At the LDA level, PtRh₄ [I4/m] shows a calculated band gap of 0.00 eV.
At the HSE06 level, RuSi₄Zn [I4/mcm] shows a calculated band gap of 0.00 eV.
At the HSE06 level, S₂Sn [P4₂/nmc] shows a calculated band gap of 2.04 eV. Experimentally, S2Sn (P-3m1) has a band gap of 2.2 eV (n-type).
At the PBEsol level, Ag₅Ta [P-62m] shows a calculated band gap of 0.00 eV.
At the HSE06 level, AlGeMn₂Pd₂Ti₂ [P-4m2] shows a calculated band gap of 0.00 eV.
At the r2SCAN level, RhRuS4 [P21/c] shows a calculated band gap of 0.00 eV.
At the r2SCAN level, InPd₂Pt₆ [P4₂/mnm] shows a calculated band gap of 0.00 eV.
According to PBEsol+SOC, NaTmS2 [R-3m] has a calculated band gap of 0.00 eV.
According to vdW-DF-C09, Pd₄W [I4/m] has a calculated band gap of 0.00 eV.
At the r2SCANh+SOC level, Ag3LaGa2O6 [C2/m] (+2% uniaxial strain along [100]) shows a calculated band gap of 2.10 eV.
At the r2SCAN+U level, F₆MnSr [R-3] shows a calculated band gap of 3.94 eV.
At the r2SCAN+rVV10 level, CdClHO [P6₃mc] shows a calculated band gap of 3.09 eV.
At the DD-RSH-CAM level, Br₆In₂Zr [P-3m1] shows a calculated band gap of 3.52 eV.
According to r2SCAN, AuBi₆Zr₁₀ [P-31m] has a calculated band gap of 0.00 eV.
According to HSE06, AgI₂In₄LiSe₆ [P1] has a calculated band gap of 1.78 eV.
At the r2SCAN level, PdRh₂ [P-3m1] shows a calculated band gap of 0.00 eV.